DFT results

monoclinic Sn<sub>5</sub>La<sub>4</sub>Ge<sub>2</sub> (P2/m) / r²SCAN / E<sub>hull</sub> 10 meV per atom / E<sub>coh</sub> 4.40 eV/atom / total DOS at the Fermi energy 0.39 per eV per atom / unrenormalized Sommerfeld coefficient γ<sub>0</sub> 10.2 mJ/(mol K²) / volumetric mass density 6.84 g/cc / formation energy with SOC -0.789 eV/atom
hexagonal MoCoP<sub>2</sub> (P6<sub>3</sub>/mmc) / PBEsol+DMFT / electronic specific heat coefficient 5.508 mJ/(mol K²)
tetragonal Zn<sub>2</sub>Ru<sub>2</sub>LaC (P4/mmm) / PBEsol+DMFT / electronic specific heat coefficient 7.248 mJ/(mol K²)
LaNiC2 (Amm2) / r²SCAN / lowest optical phonon frequency at Γ (imaginary shown as negative) 149.1 cm-1 / directionally averaged linear coefficient of thermal expansion (CTE) at room temperature 7.635 ×10⁻⁶ K⁻¹ / thermodynamic Grüneisen parameter γ<sub>th</sub> at room temperature 1.325 / Cp (300 K) 80.00 J/(mol K) / entropy at 298.15 K 90.88 J/(mol K)
amorphous As<sub>0.27</sub>Te<sub>0.73</sub> / r2SCAN+rVV10 (remark: a learned potential made the glass) / vibrational entropy at 300 K 5.89 k_B per atom / zero point energy E<sub>ZP</sub> 18.9 meV per atom
monoclinic CsKNiC<sub>4</sub>N<sub>4</sub> (C2/c) / r²SCAN / isochoric heat capacity C<sub>V</sub> at T = 50 K 78 J/(mol K) / isochoric heat capacity C<sub>V</sub> at T = 100 K 126 J/(mol K) / isochoric heat capacity C<sub>V</sub> at T = 200 K 182 J/(mol K) / isochoric heat capacity C<sub>V</sub> at T = 298 K 208 J/(mol K) / isochoric heat capacity C<sub>V</sub> at T = 600 K 236 J/(mol K) / isochoric heat capacity C<sub>V</sub> at T = 1000 K 253 J/(mol K)
trigonal Ca<sub>2</sub>SrP<sub>2</sub> (P-3m1) / a learned potential, harmonic, on a structure that the potential relaxed and DFT didn't / ω<sub>upper</sub>/ω<sub>lower</sub> of the lowest phonon gap (MLIP, 1 if none) 1 / ZPE (MLIP) 33.8 meV per atom / vibrational entropy at 298 K from a machine-learning potential 158.5 J/(mol K)
CsPt(PO4)2 (R-3) / r²SCAN / E<sub>hull</sub> 59 meV per atom / E<sub>coh</sub> 4.79 eV/atom / total DOS at the Fermi energy 0.28 per eV per atom / unrenormalized Sommerfeld coefficient γ<sub>0</sub> 7.8 mJ/(mol K²) / volumetric mass density 4.71 g/cc / formation energy with SOC -1.811 eV/atom
tetragonal VSb<sub>2</sub> (I4/mcm), with the lattice vectors of FeSb<sub>2</sub> / PBEsol+DMFT / electronic specific heat coefficient 11.340 mJ/(mol K²)
tetragonal Co<sub>3</sub>RhTi<sub>4</sub> (P4/mmm), with the lattice vectors of Sc<sub>4</sub>RhCo<sub>3</sub> / PBEsol+DMFT / electronic specific heat coefficient 53.224 mJ/(mol K²)
Y2NiGa2 (C2/m) / r²SCAN / E<sub>hull</sub> 20 meV per atom / E<sub>coh</sub> 4.39 eV/atom / total DOS at the Fermi energy 0.54 per eV per atom / unrenormalized Sommerfeld coefficient γ<sub>0</sub> 6.40 mJ/(mol K²) / volumetric mass density 6.12 g/cc
NiAl<sub>3</sub> with 4/8 substitution of Ni atoms by Zn / r²SCAN (remark: it fails the test of stability) / relative volume of formation 2.29 % / enthalpy of formation from the elements -0.1352 eV/atom / signed distance to the convex hull of competing phases (negative if stable) 0.0715 eV/atom
monoclinic CeSr<sub>2</sub>Tl<sub>3</sub>Se<sub>6</sub> (C2/m) / r2SCAN+rVV10 / E<sub>hull</sub> 66 meV per atom / E<sub>coh</sub> 4.01 eV/atom / total DOS at the Fermi energy 0.58 per eV per atom / unrenormalized Sommerfeld coefficient γ<sub>0</sub> 16.3 mJ/(mol K²) / volumetric mass density 6.41 g/cc / formation energy with SOC -1.356 eV/atom
orthorhombic Al<sub>2</sub>Cu<sub>9</sub>Ca<sub>3</sub> (Immm) / r²SCAN / E<sub>hull</sub> 62 meV per atom / E<sub>coh</sub> 3.61 eV/atom / total DOS at the Fermi energy 0.42 per eV per atom / unrenormalized Sommerfeld coefficient γ<sub>0</sub> 14.0 mJ/(mol K²) / volumetric mass density 5.16 g/cc
orthorhombic Mo<sub>5</sub>B<sub>6</sub> (Cmmm) / r²SCAN / E<sub>hull</sub> 41 meV per atom / E<sub>coh</sub> 6.40 eV/atom / total DOS at the Fermi energy 0.39 per eV per atom / unrenormalized Sommerfeld coefficient γ<sub>0</sub> 10.2 mJ/(mol K²) / volumetric mass density 8.35 g/cc
monoclinic Al<sub>4</sub>Ga<sub>2</sub>Zn (P2<sub>1</sub>/m) / r²SCAN / E<sub>hull</sub> 116 meV per atom / E<sub>coh</sub> 2.96 eV/atom / total DOS at the Fermi energy 0.37 per eV per atom / unrenormalized Sommerfeld coefficient γ<sub>0</sub> 6.02 mJ/(mol K²) / volumetric mass density 4.42 g/cc